DFT results

According to r2SCAN, Al1 Hf2 Pd1 [P4/nmm] has a colour CIELAB (L*) of 77, a colour CIELAB (a*) of -2, a colour CIELAB (b*) of 9 and a colour CIELAB (C*) of 9.
According to r²SCAN+rVV10, chalcopyrite CuGaTe$_2$ [I$\bar{4}$2d] has a largest acousto-optic figure of merit for longitudinal sound of 117.49 10⁻¹⁵ s³/kg, a largest Brillouin figure n⁷p²/ρv of 1474 10⁻⁹ m² s/kg, a change of the mean refractive index with pressure of -26.71 10⁻³ per GPa and a largest stress-optic coefficient of 36.95 per TPa.
At the r2SCAN level, Cu2Zn [Cmmm] shows a calculated band gap of 0.00 eV.
According to r²SCAN with HSE06 band edges, H in an interstitial position (H$_{i}$) in Ba3 Nb2 O9 Zn1 [P$\bar{3}$m1] (in the growth regime where the defect forms most readily) has a formation energy with Fermi level at valence band top (charge +1) of -1.75 eV, a formation energy with Fermi level at valence band top (charge 0) of 2.13 eV and a formation energy with Fermi level at valence band top (charge -1) of 6.44 eV.
At the HSE06 level, Ba4 Pd1 Pt3 Te4 [C2] shows a formation energy of -1.37 eV/atom.
In the lab, Ir1 Nb1 (L1_0, P4/mmm) shows a density of 15.2 g/cm³. According to r2SCAN, Ir1 Nb1 [Pmma] has a lattice constant a of 13.73 Å, a lattice constant b of 2.860 Å, a lattice constant c of 4.844 Å, a density of 14.93 g/cm³, a mean distance to the nearest neighbour of 2.767 Å and a shortest distance between two atoms of 2.759 Å.
At the r²SCAN+rVV10 level, IrSBr [Pmmn] shows a calculated least direct gap with spin-orbit coupling of 0.43 eV.
According to r²SCAN with HSE06 band edges, substitutional Al on the Zr site (AlZr) in La2 O7 Zr2 [C2/m] (remark: further charges may be stable) has a zero phonon line (electron capture at charge 0) of 4.53 eV.
At the r²SCAN+rVV10 level, Ca2PCl [C2/c] shows an energy above hull of 0.0 meV/atom, a cohesive energy of 4.30 eV/atom and a density of 2.46 g/cm³.
At the HSE06+D3 level, Bi2 Co1 O6 Sn1 [P2$_1$/c] shows a calculated band gap of 3.50 eV.
At the r²SCAN+U level, SrFeCmHfO$_6$ [F$\bar{4}$3m] shows a net moment of 0.00 μB per formula unit.
At the r2SCAN level, La2ZnAl [P4/mmm] shows a wavelength (dip in reflectance) of 610 nm and a reflectance (dip in reflectance) of 57 %.
According to r²SCAN+U, Pb2CeFeO6 [R3] has an energy above hull of 198 meV/atom and a density of 8.18 g/cm³.
According to r²SCAN with HSE06 band edges, an Al vacancy (VAl) in Al2 As1 P1 [P$\bar{4}$m2] (remark: further charges may be stable) has a transition level above valence band (+3/+1) of 0.58 eV, a transition level below conduction band (+3/+1) of 1.34 eV, a transition level above valence band (+1/-1) of 0.93 eV and a transition level below conduction band (+1/-1) of 0.99 eV.
According to r2SCAN, Mg3TaIr4 [P4/mmm] has a wavelength (dip in reflectance) of 650 nm and a reflectance (dip in reflectance) of 50 %.
According to r²SCAN+rVV10, Fm-3m Al(111) on R3m MoS2(0001) (remark: this method failed a lab check: work of separation) has a work of separation of 0.480 J/m².
According to r²SCAN shifted to the HSE06 gap, Ca2 O2 S2 Sn1 [C2/m] has an onset of direct absorption at 1 per μm of 3.98 eV, a calculated onset above band gap of 0.57 eV, an onset of direct absorption at 10 per μm of 4.33 eV, a direct absorption at 589 nm of 0.00 per μm and an efficiency of an ideal solar cell 0.5 μm thick by direct absorption of 0.4 %.
At the r²SCAN+rVV10 level, F14 O10 Re4 Xe3 [P$\bar{1}$] shows an electron mass (at 20° from the normal to the ab plane) of 5.8 m_e and an electron mass (at 14° from b) of 14 m_e.
According to HLE17, Al1 As1 In1 Sb1 [P3m1] (remark: doubtful: the gap is so narrow that the bands may be inverted) has a hole mass (harmonic mean over directions) of 0.082 m_e.
At the r²SCAN with HSE06 band edges level, a Sn-on-Sr antisite (SnSr) in Ruddlesden-Popper Sr$_2$SnO$_4$ [I4/mmm] (remark: further charges may be stable) shows a zero phonon line (hole capture at charge +1) of 2.67 eV, a relaxation energy (hole capture at charge +1) of 1.34 eV, a mean phonon energy (hole capture at charge +1) of 46 meV, a lower bound on the Huang Rhys factor (hole capture at charge +1) of 29.0, a classical barrier to nonradiative capture (hole capture at charge +1) of 0.33 eV and an emission peak if radiative (hole capture at charge +1) of 1.33 eV.
According to HSE06, the (2 1 0) luzonite-type InGa$_3$P$_4$ surface [P$\bar{4}$3m] (P termination above InGa, from the bulk band edges) has a surface ionization energy of 5.17 eV.
At the r²SCAN+rVV10 level, Cl2 Cs2 I4 Nb1 [I4/mmm] shows a mean Bader basin volume (Cs) of 38.5 Å³, a mean Bader basin volume (Nb) of 14.2 Å³, a mean Bader basin volume (I) of 48.1 Å³ and a mean Bader basin volume (Cl) of 33.3 Å³.
At the r2SCAN level, FePd9Au2 [P4/mmm] shows a mean Bader charge (Fe) of 0.88 e, a mean Bader charge (Pd) of -0.06 e and a mean Bader charge (Au) of -0.17 e.
According to r2SCAN, ZrMn6GaSn5 [P-6m2] has a field gradient Vzz (Zr) of 1.34 ×10²¹ V/m², a field gradient's asymmetry (Zr) of 0.39, a quadrupole coupling size (Zr) of 5.71 MHz, a highest NQR line (Zr) of 1.67 MHz, a field gradient Vzz (Mn) of -3.61 ×10²¹ V/m² and a field gradient's asymmetry (Mn) of 0.56.